First-principles data

According to r2SCAN with independent particles and HSE06's gap, at long wavelengths, TeSe (P1) has a zero-frequency birefringence at the independent-particle level of 1.310 and a zero-frequency IPA refractive index n(0) of 5.26. In the lab, TeSe (phase not stated) shows a refractive index of 2.8 (film, at 550 nm).
According to r2SCAN+U with independent particles and r2SCAN+U's gap, at long wavelengths, CuMnVO4 (Cmcm) has a zero-frequency birefringence at the independent-particle level of 0.291 and a zero-frequency IPA refractive index n(0) of 2.48.
At the r2SCAN with independent particles and HSE06's gap, at long wavelengths level, Zn5SeS4 (I-4m2) shows a zero-frequency birefringence at the independent-particle level of 0.001 and a zero-frequency IPA refractive index n(0) of 2.32.